When Al1 K1 Te2 (Cccm) is calculated with HSE06, the calculated band gap is 2.4 eV.
When ilmenite-type ZnTiO3 (R-3) is calculated with HSE06, the calculated band gap is 4.9 eV. In experiments on it, the band gap is 3.1 eV.
We ran r2SCAN+rVV10 on At2 Ge1 Tm2 (P3̄m1) (remark: 4f levels left out) and found that its calculated band gap is 0.3 eV.
We ran SCAN+rVV10 on Co1 Ru4 V5 (P4/mmm) and found that its calculated band gap is 0.0 eV.